| compound | space group | functional | result |
|---|---|---|---|
| Hf4CN2 | P-1 | r2SCAN meta-GGA | unit-cell volume (7 atoms) 94.94 Å³ |
| monoclinic CaO8P2Zr | No. 12 | GGA-PBEsol | conventional cell volume 316.0 Å³; number of formula units Z 2 |